compound  space group  functional  result
TiTaCr  No. 38  r2SCAN  density of states at the Fermi energy including spin-orbit interaction 0.59 per eV per atom; cohesive energy with SOC 5.13 eV per atom
Hf$_5$Ti$_2$In$_5$  No. 12  r2SCAN  density of states at the Fermi energy including spin-orbit interaction 0.49 per eV per atom
WFe$_2$Pt  No. 119  r2SCAN  density of states at the Fermi energy including spin-orbit interaction 0.57 per eV per atom; cohesive energy with SOC 5.51 eV per atom
Ba2Pt6AlP  R-3m  r2SCAN  density of states at the Fermi energy including spin-orbit interaction 0.40 per eV per atom
Ba2Pd6BiTe  C2/m  r2SCAN+rVV10  density of states at the Fermi energy including spin-orbit interaction 0.37 per eV per atom
CoPt$_6$Zn  No. 123  r2SCAN  density of states at the Fermi energy including spin-orbit interaction 0.78 per eV per atom; cohesive energy with SOC 4.86 eV per atom
Mg$_2$IrPt  No. 123  r2SCAN  density of states at the Fermi energy including spin-orbit interaction 0.28 per eV per atom; cohesive energy with SOC 4.33 eV per atom
Hf$_2$Ni$_3$Al  No. 194  r2SCAN  density of states at the Fermi energy including spin-orbit interaction 0.80 per eV per atom; cohesive energy with SOC 5.44 eV per atom
NaLi$_4$Pa$_3$Se$_8$  No. 166  r2SCAN  density of states at the Fermi energy including spin-orbit interaction 0.50 per eV per atom
Ta2FeCoRh2Zn2  P-4m2  r2SCAN  density of states at the Fermi energy including spin-orbit interaction 0.41 per eV per atom; cohesive energy with SOC 5.07 eV per atom
BaMg$_2$Au$_2$Ga$_2$  No. 166  r2SCAN  density of states at the Fermi energy including spin-orbit interaction 0.60 per eV per atom
Cr$_4$Rh$_4$Ir$_5$  No. 87  r2SCAN  density of states at the Fermi energy including spin-orbit interaction 0.73 per eV per atom; cohesive energy with SOC 5.34 eV per atom
Pu$_2$HCl$_3$  No. 12  r2SCAN  density of states at the Fermi energy including spin-orbit interaction 0.84 per eV per atom
Bi$_6$Cr$_5$Se$_{16}$  No. 2  r2SCAN  density of states at the Fermi energy including spin-orbit interaction 0.17 per eV per atom
NbWMo$_3$  No. 12  r2SCAN  density of states at the Fermi energy including spin-orbit interaction 0.46 per eV per atom
Ca3Pd2Sn3  C2/m  r2SCAN  density of states at the Fermi energy including spin-orbit interaction 0.44 per eV per atom
Li$_2$Cd$_2$SbP  No. 160  r2SCAN  density of states at the Fermi energy including spin-orbit interaction 0.001 per eV per atom
Ca$_8$Bi$_5$Te  No. 82  r2SCAN+rVV10  density of states at the Fermi energy including spin-orbit interaction 0.31 per eV per atom
Rb$_4$LiCe$_3$Te$_8$  No. 166  r2SCAN+rVV10  density of states at the Fermi energy including spin-orbit interaction 0.70 per eV per atom
Pr$_2$BiO$_2$  No. 139  r2SCAN  density of states at the Fermi energy including spin-orbit interaction 0.16 per eV per atom
RbAgHgCl$_5$  No. 15  r2SCAN+rVV10  density of states at the Fermi energy including spin-orbit interaction 0.07 per eV per atom
Zr$_6$Co$_2$Sn  No. 71  r2SCAN  density of states at the Fermi energy including spin-orbit interaction 1.00 per eV per atom
SrPtAg  No. 14  r2SCAN  density of states at the Fermi energy including spin-orbit interaction 0.26 per eV per atom
Sc$_2$HfPt$_9$  No. 123  r2SCAN  density of states at the Fermi energy including spin-orbit interaction 0.60 per eV per atom; cohesive energy with SOC 6.14 eV per atom